Calculated properties

Q: What does HSE06 with spin–orbit coupling give for holes in ordered BaTe0.5Se2.5 (space group Cm)?
A: The Seebeck coefficient at 300 K and a carrier concentration of 1e+18 cm⁻³ is 482 μV/K, the Seebeck coefficient at 300 K and a carrier concentration of 1e+19 cm⁻³ is 291 μV/K, the Seebeck coefficient at 300 K and a carrier concentration of 1e+20 cm⁻³ is 134 μV/K and the Seebeck coefficient at 300 K and a carrier concentration of 1e+21 cm⁻³ is 41 μV/K.

Q: What does r2SCAN+rVV10 give for the (110) face of BaSr3Ti4O12 (space group Im-3m)?
A: The surface energy γ is 1.53 J/m².

Q: What does DFT-HSE06 give for a complex of C at the N position and interstitial Li in wurtzite GaN (space group P63mc)?
A: The total magnetic moment in charge state +1 is 1 μB and the total magnetic moment in charge state 0 is 0 μB.

Q: What does DFT-r2SCAN give for Sr2Ir (space group C2/m)?
A: The average QTAIM charge of Sr is 1.11 e and the average QTAIM charge of Ir is -2.22 e.